KAuSe2 [P4/mbm] | AFQMC on cohesion (against r2SCAN+rVV10) | ΔE_coh (AFQMC − DFT): -0.18 eV atom⁻¹
wurtzite-derived Mg2PN3 | AFQMC on cohesion (against r2SCAN) | ΔE_coh (AFQMC − DFT): 0.00 eV atom⁻¹